First-principles data

We ran r2SCAN+D4 on ZnGe2I6 (space group Pm) and found that its volume of the conventional unit cell (Z = 1) is 328.9 Å³. When GeSc2S4 (space group I-4m2, no. 119) is calculated with DFT (PBE), the volume of the conventional unit cell is 291.8 Å³, the number of atoms in the cell is 14 and the volume per atom is 20.84 Å³.